First-principles data

At the r²SCAN, harmonic, at constant volume level, BaMgSi (No. 62) shows a Cv (r2SCAN, harmonic, T = 298 K) of 70.5 J/(mol K).
At the PET-OMAD-S (machine-learned potential) level, Ge5C3 (No. 215) shows a coefficient of linear expansion at 300 K averaged over the three principal axes of 5.202 ×10⁻⁶ K⁻¹, a Gruneisen gamma at 300 K of 0.931, a heat capacity at constant pressure (300 K) of 153.60 J/(mol K) and an absolute entropy at 298.15 K of 156.16 J/(mol K).
At the PBEsol level, Ti3Al (P63/mmc) (remark: doubtful: differences from other cells or methods may come from unequal k-meshes, smearings or other settings) shows a heat capacity at constant pressure (300 K) of 90.60 J/(mol K) and an absolute entropy at 298.15 K of 99.92 J/(mol K).
According to a learned potential, harmonic, at constant volume, on a structure that the potential relaxed and DFT didn't, CsNb2O5H (No. 109) has a constant-volume heat capacity CV at 298 K (MLIP, harmonic approximation) of 161.1 J/(mol K).
At the PBEsol level, CdMgTe2 (No. 160) shows a wavenumber of the lowest-lying optical phonon at the Brillouin zone centre (negative if imaginary) of 33.70 cm^-1, a coefficient of linear expansion at 300 K averaged over the three principal axes of 4.733 ×10⁻⁶ K⁻¹, a Gruneisen gamma at 300 K of 0.469, a heat capacity at constant pressure (300 K) of 95.84 J/(mol K) and an absolute entropy at 298.15 K of 171.52 J/(mol K).
According to PET-OMat, harmonic (on a structure that the potential relaxed and DFT didn't), BeMnAl2O6 (No. 4) has an upper-to-lower edge frequency ratio of the lowest phonon band gap (machine-learning potential, 1 if no gap) of 1.06, a zero-point energy from a machine-learned potential of 89.7 meV per atom, a vibrational contribution to the entropy at T = 298 K (ML potential) of 113 J/(mol K) and a constant-volume heat capacity CV at 298 K (MLIP, harmonic approximation) of 162 J/(mol K).
At the PBEsol, quasi-harmonic to first order, at constant pressure level, InSnP (No. 156) shows a Cp at 300 K (PBEsol) of 70.2 J/(mol K).
At the PBEsol, harmonic, at constant volume level, HgTl3Bi (I4mm) shows an isochoric heat capacity at T = 298 K from harmonic lattice dynamics (DFT-PBEsol) of 124.0 J/(mol K).